Computed values

Within Meep, on r2SCAN with the gap of HSE06, Ge2 S7 Sb2 in Fdd2 is found to have a wire-grid extinction ratio at 193 nm of 38.8 dB and a wire-grid transmittance at 193 nm of 26 %. Within Meep, on r2SCAN, Ba4 N4 U1 in C2/m is found to have a wire-grid extinction ratio at 193 nm of 21.5 dB and a wire-grid transmittance at 193 nm of 29 %. SbTeSe4 in P2/m was studied in Meep, on r2SCAN+rVV10, where its wire-grid extinction ratio at 193 nm equals 7.8 dB and its wire-grid transmittance at 193 nm equals 27 %. KAgTa2O6 in R32 was studied in Meep, on r2SCAN with the gap of HSE06, where its wire-grid extinction ratio at 193 nm equals 37.7 dB and its wire-grid transmittance at 193 nm equals 24 %.